CuAu3Ge [P21/m] by r²SCAN -> DOS at the Fermi level (SOC included) 0.26 per eV per atom
TiTaMoRu [P4mm] by r²SCAN -> DOS at the Fermi level (SOC included) 0.75 per eV per atom
LaPd4Te2 [P42/mnm] by r²SCAN -> DOS at the Fermi level (SOC included) 0.55 per eV per atom
ThAgIn [P63/mmc] by r²SCAN -> DOS at the Fermi level (SOC included) 0.73 per eV per atom
Ni3Rh2Pt3 [Immm] by r²SCAN -> DOS at the Fermi level (SOC included) 0.91 per eV per atom, binding energy per atom relative to free atoms (SOC included) 5.03 eV/atom
NdPdSn [P-62m] by r²SCAN -> DOS at the Fermi level (SOC included) 0.32 per eV per atom
Ta2NbBe9 [R-3m] by r²SCAN -> DOS at the Fermi level (SOC included) 0.26 per eV per atom, binding energy per atom relative to free atoms (SOC included) 4.91 eV/atom
Pd8SbTe2 [C2/m] by r²SCAN -> DOS at the Fermi level (SOC included) 0.42 per eV per atom
La2AgAu4Ga3 [P-4m2] by r²SCAN -> DOS at the Fermi level (SOC included) 0.50 per eV per atom
TiCoIrZn [F-43m] by r²SCAN -> DOS at the Fermi level (SOC included) 0.27 per eV per atom, binding energy per atom relative to free atoms (SOC included) 4.83 eV/atom
Pt9CuSb2 [P4/mmm] by r²SCAN -> DOS at the Fermi level (SOC included) 0.50 per eV per atom
Hf2TcRu [Fm-3m] by r²SCAN -> DOS at the Fermi level (SOC included) 0.59 per eV per atom
Ca4AuN2 [Cmcm] by r²SCAN -> DOS at the Fermi level (SOC included) 0.29 per eV per atom
Sc5HfAu6 [Immm] by r²SCAN -> DOS at the Fermi level (SOC included) 0.61 per eV per atom
Mg2Pt5Cu [I4/mmm] by r²SCAN -> DOS at the Fermi level (SOC included) 0.55 per eV per atom, binding energy per atom relative to free atoms (SOC included) 4.71 eV/atom
BaCa2LaIr [P4/mmm] by r²SCAN -> DOS at the Fermi level (SOC included) 0.81 per eV per atom